orthorhombic MgPt6Zn5 (Immm, orthorhombic)
functional: r2SCAN
mean atomic volume: 14.3 A^3/atom